Simulation summary

Cs1 Mo2 O8 Sc1 (P-3m1), oxygen vacancy, most favourable growth environment for this defect, position 6i, (x, y, z) = (0.17, 0.83, 0.35) / r²SCAN with HSE06 band edges (remark: further charges may be stable) / energy of formation for net charge +2 with the electron chemical potential at the VBM: -4.58 eV / energy of formation for net charge +1 with the electron chemical potential at the VBM: -1.68 eV / energy of formation for net charge 0 with the electron chemical potential at the VBM: 2.68 eV
scheelite-type CaMoO4 (I4_1/a), calcium-on-molybdenum antisite defect, at the defect's most favorable μ limit / r²SCAN with HSE06 band edges / energy of formation for net charge -2 with the electron chemical potential at the VBM: 10.13 eV / energy of formation for net charge -3 with the electron chemical potential at the VBM: 13.32 eV / energy of formation for net charge -4 with the electron chemical potential at the VBM: 16.20 eV
CaMgGe2O6 (C2/c), La on Ca's site, in the growth that favours it most / r²SCAN with HSE06 band edges / energy of formation for net charge +1 with the electron chemical potential at the VBM: -3.10 eV
wurtz-kesterite Ag2CdSnS4, cadmium vacancy, at the defect's most favorable μ limit / r²SCAN+rVV10 with HSE06 band edges / energy of formation for net charge +2 with the electron chemical potential at the VBM: 1.99 eV / energy of formation for net charge 0 with the electron chemical potential at the VBM: 1.77 eV / energy of formation for net charge -2 with the electron chemical potential at the VBM: 3.23 eV
Ba2 Hf1 S2 Se2 (I4/mmm), sulfur-on-selenium antisite defect, at the defect's most favorable μ limit / r²SCAN+rVV10 with HSE06 band edges (remark: further charges may be stable) / energy of formation for net charge 0 with the electron chemical potential at the VBM: -0.06 eV / energy of formation for net charge -1 with the electron chemical potential at the VBM: 1.97 eV
Hf2 S6 Te1 (C2/m), aluminum replacing hafnium, at the defect's most favorable μ limit / r²SCAN+rVV10 with HSE06 band edges (remark: further charges may be stable) / energy of formation for net charge -1 with the electron chemical potential at the VBM: 1.09 eV
CsErZnSe3 (Cmcm), Zr on Er's site, in the growth that favours it most / r²SCAN+rVV10 with HSE06 band edges / energy of formation for net charge +1 with the electron chemical potential at the VBM: -1.44 eV / energy of formation for net charge 0 with the electron chemical potential at the VBM: 0.55 eV / energy of formation for net charge -1 with the electron chemical potential at the VBM: 3.34 eV